r2SCAN+rVV10 gives monoclinic Al₂SeS₂ (#12) a vibrational free energy (50 K) of 47 meV/atom, a vibrational free energy (100 K) of 44 meV/atom, a vibrational free energy (200 K) of 31 meV/atom, a vibrational free energy (298 K) of 8 meV/atom, a vibrational free energy (600 K) of -102 meV/atom and a vibrational free energy (1000 K) of -305 meV/atom.

r2SCAN+U predicts that monoclinic Sr₈Fe₂Ru₂O₁₃ (#12) has a vibrational free energy (50 K) of 51 meV/atom, a vibrational free energy (100 K) of 49 meV/atom, a vibrational free energy (200 K) of 36 meV/atom, a vibrational free energy (298 K) of 15 meV/atom, a vibrational free energy (600 K) of -89 meV/atom and a vibrational free energy (1000 K) of -284 meV/atom.

r²SCAN gives NaScS2 (R-3m) a vibrational free energy (50 K) of 39 meV/atom, a vibrational free energy (100 K) of 37 meV/atom, a vibrational free energy (200 K) of 23 meV/atom, a vibrational free energy (298 K) of 0.0 meV/atom, a vibrational free energy (600 K) of -115 meV/atom and a vibrational free energy (1000 K) of -325 meV/atom.

r²SCAN gives ScIn(PO4)2 (I-4m2) a vibrational free energy (50 K) of 91 meV/atom, a vibrational free energy (100 K) of 90 meV/atom, a vibrational free energy (200 K) of 84 meV/atom, a vibrational free energy (298 K) of 71 meV/atom, a vibrational free energy (600 K) of 2 meV/atom and a vibrational free energy (1000 K) of -142 meV/atom.

r2SCAN+U predicts that rhombohedral Ag₆MnF₁₂ (#148) has a vibrational free energy (50 K) of 36 meV/atom, a vibrational free energy (100 K) of 31 meV/atom, a vibrational free energy (200 K) of 10 meV/atom, a vibrational free energy (298 K) of -20 meV/atom, a vibrational free energy (600 K) of -156 meV/atom and a vibrational free energy (1000 K) of -394 meV/atom.

r2SCAN+U gives CrUO4 (Pbcn) a vibrational free energy (50 K) of 65 meV/atom, a vibrational free energy (100 K) of 64 meV/atom, a vibrational free energy (200 K) of 56 meV/atom, a vibrational free energy (298 K) of 40 meV/atom, a vibrational free energy (600 K) of -45 meV/atom and a vibrational free energy (1000 K) of -212 meV/atom.

r²SCAN gives BaAg2O2 (I41/amd) a vibrational free energy (50 K) of 35 meV/atom, a vibrational free energy (100 K) of 29 meV/atom, a vibrational free energy (200 K) of 6 meV/atom, a vibrational free energy (298 K) of -28 meV/atom, a vibrational free energy (600 K) of -171 meV/atom and a vibrational free energy (1000 K) of -420 meV/atom.

r²SCAN gives hexagonal Ca₃(BO₃)As (#194) a vibrational free energy (50 K) of 70 meV/atom, a vibrational free energy (100 K) of 69 meV/atom, a vibrational free energy (200 K) of 57 meV/atom, a vibrational free energy (298 K) of 38 meV/atom, a vibrational free energy (600 K) of -58 meV/atom and a vibrational free energy (1000 K) of -238 meV/atom.

r²SCAN gives hexagonal TaFeB (#189) a vibrational free energy (50 K) of 59 meV/atom, a vibrational free energy (100 K) of 58 meV/atom, a vibrational free energy (200 K) of 48 meV/atom, a vibrational free energy (298 K) of 31 meV/atom, a vibrational free energy (600 K) of -60 meV/atom and a vibrational free energy (1000 K) of -237 meV/atom.

r2SCAN+U gives tetragonal Sr₂MnO₃F (#129) a vibrational free energy (50 K) of 51 meV/atom, a vibrational free energy (100 K) of 49 meV/atom, a vibrational free energy (200 K) of 36 meV/atom, a vibrational free energy (298 K) of 15 meV/atom, a vibrational free energy (600 K) of -89 meV/atom and a vibrational free energy (1000 K) of -284 meV/atom.

r²SCAN gives trigonal BaRh₂O₆ (#162) a vibrational free energy (50 K) of 64 meV/atom, a vibrational free energy (100 K) of 61 meV/atom, a vibrational free energy (200 K) of 50 meV/atom, a vibrational free energy (298 K) of 32 meV/atom, a vibrational free energy (600 K) of -62 meV/atom and a vibrational free energy (1000 K) of -241 meV/atom.

r²SCAN predicts that cubic MoAl₁₂ (#204) has a vibrational free energy (50 K) of 44 meV/atom, a vibrational free energy (100 K) of 43 meV/atom, a vibrational free energy (200 K) of 32 meV/atom, a vibrational free energy (298 K) of 11 meV/atom, a vibrational free energy (600 K) of -93 meV/atom and a vibrational free energy (1000 K) of -290 meV/atom.

r2SCAN+U predicts that MnSO4 (Pmn21) has a vibrational free energy (50 K) of 90 meV/atom, a vibrational free energy (100 K) of 88 meV/atom, a vibrational free energy (200 K) of 79 meV/atom, a vibrational free energy (298 K) of 63 meV/atom, a vibrational free energy (600 K) of -16 meV/atom and a vibrational free energy (1000 K) of -173 meV/atom.

r2SCAN+rVV10 gives Ba2SeS (Pmmn) a vibrational free energy (50 K) of 20 meV/atom, a vibrational free energy (100 K) of 14 meV/atom, a vibrational free energy (200 K) of -12 meV/atom, a vibrational free energy (298 K) of -51 meV/atom, a vibrational free energy (600 K) of -212 meV/atom and a vibrational free energy (1000 K) of -487 meV/atom.

r2SCAN+U predicts that Ba4Mn3ScO12 (R-3m) has a vibrational free energy (50 K) of 58 meV/atom, a vibrational free energy (100 K) of 56 meV/atom, a vibrational free energy (200 K) of 45 meV/atom, a vibrational free energy (298 K) of 26 meV/atom, a vibrational free energy (600 K) of -70 meV/atom and a vibrational free energy (1000 K) of -253 meV/atom.

r2SCAN+rVV10 predicts that tetragonal ordered Ba₀.₅Ca₀.₅Te₂ (#125) has a vibrational free energy (50 K) of 17 meV/atom, a vibrational free energy (100 K) of 9 meV/atom, a vibrational free energy (200 K) of -22 meV/atom, a vibrational free energy (298 K) of -65 meV/atom, a vibrational free energy (600 K) of -240 meV/atom and a vibrational free energy (1000 K) of -532 meV/atom.

r²SCAN gives orthorhombic Sr₃Cu₂O₅ (#71) a vibrational free energy (50 K) of 49 meV/atom, a vibrational free energy (100 K) of 47 meV/atom, a vibrational free energy (200 K) of 36 meV/atom, a vibrational free energy (298 K) of 15 meV/atom, a vibrational free energy (600 K) of -87 meV/atom and a vibrational free energy (1000 K) of -280 meV/atom.

r2SCAN+rVV10 gives orthorhombic CuC₂N₃ (#63) a vibrational free energy (50 K) of 113 meV/atom, a vibrational free energy (100 K) of 110 meV/atom, a vibrational free energy (200 K) of 98 meV/atom, a vibrational free energy (298 K) of 79 meV/atom, a vibrational free energy (600 K) of -10 meV/atom and a vibrational free energy (1000 K) of -176 meV/atom.

r²SCAN predicts that rhombohedral RbYO₂ (#166) has a vibrational free energy (50 K) of 46 meV/atom, a vibrational free energy (100 K) of 43 meV/atom, a vibrational free energy (200 K) of 29 meV/atom, a vibrational free energy (298 K) of 6 meV/atom, a vibrational free energy (600 K) of -105 meV/atom and a vibrational free energy (1000 K) of -310 meV/atom.

r²SCAN predicts that orthorhombic Ca₂PF (#59) has a vibrational free energy (50 K) of 39 meV/atom, a vibrational free energy (100 K) of 37 meV/atom, a vibrational free energy (200 K) of 23 meV/atom, a vibrational free energy (298 K) of 0.0 meV/atom, a vibrational free energy (600 K) of -114 meV/atom and a vibrational free energy (1000 K) of -325 meV/atom.

r2SCAN+rVV10 gives Eu4As2O (I4/mmm) a vibrational free energy (50 K) of 22 meV/atom, a vibrational free energy (100 K) of 15 meV/atom, a vibrational free energy (200 K) of -14 meV/atom, a vibrational free energy (298 K) of -53 meV/atom, a vibrational free energy (600 K) of -218 meV/atom and a vibrational free energy (1000 K) of -497 meV/atom.

r²SCAN gives SrS4O13 (C2/c) a vibrational free energy (50 K) of 97 meV/atom, a vibrational free energy (100 K) of 95 meV/atom, a vibrational free energy (200 K) of 84 meV/atom, a vibrational free energy (298 K) of 68 meV/atom, a vibrational free energy (600 K) of -14 meV/atom and a vibrational free energy (1000 K) of -171 meV/atom.

r2SCAN+rVV10 gives monoclinic Cu₂HgSnTe₂Se₂ (#5) a vibrational free energy (50 K) of 21 meV/atom, a vibrational free energy (100 K) of 13 meV/atom, a vibrational free energy (200 K) of -15 meV/atom, a vibrational free energy (298 K) of -54 meV/atom, a vibrational free energy (600 K) of -220 meV/atom and a vibrational free energy (1000 K) of -500 meV/atom.

r²SCAN predicts that orthorhombic CuRhGeS₄ (#74) has a vibrational free energy (50 K) of 45 meV/atom, a vibrational free energy (100 K) of 43 meV/atom, a vibrational free energy (200 K) of 31 meV/atom, a vibrational free energy (298 K) of 10 meV/atom, a vibrational free energy (600 K) of -96 meV/atom and a vibrational free energy (1000 K) of -295 meV/atom.